crystal  symmetry  system  experiment  theory  theoretical bandgap energy [eV]
sodium beryllium oxide (Na<sub>6</sub>BeO<sub>4</sub>)  P6<sub>3</sub>mc  -  -  hybrid DFT (HSE06)  3.64
Mn2AuC  R-3m  (11-20) surface, 7.2 Å film  -  DFT (r2SCAN)  0.00
CaRhAlSi2  I-4m2  -  -  LAK  0.00
wurtzite-kesterite Ag<sub>2</sub>ZnSiS<sub>4</sub>  -  external pressure of 6 GPa  Ag2ZnSiS4 (monoclinic, Pc) at ambient pressure: band gap 3.28 eV (direct)  GLLB-SC  3.56
yttrium iridium phosphide (YIrP)  I4<sub>1</sub>md  -  -  DFT (r2SCAN)  0.00
C<sub>12</sub>H<sub>18</sub>N<sub>4</sub>O<sub>2</sub>  C2/c  -  -  hybrid DFT (HSE06)  4.53
intermetallic Ti<sub>2</sub>Ru<sub>3</sub>Sn  P-3m1  -  -  HISS+SOC  1.50
Ag<sub>2</sub>CdSiSe<sub>3</sub>Te  Cm  external pressure of 1.5 GPa  -  PBEsol+D3(BJ)  0.22
CdIn<sub>2</sub>SiO<sub>6</sub>  R3  R3 site ordering, fraction of unlike pairs = 38%  -  DFT (r2SCAN)  1.58
ZnCrO(PO<sub>4</sub>)  C2/c  -  -  hybrid DFT (HSE06)  4.24
ordered Cd<sub>0.5</sub>Hg<sub>0.5</sub>S  Pmn2<sub>1</sub>  -  -  hybrid DFT (HSE06)  1.21
SrHg3Ti4O12  R3  -  -  HSEsol  3.30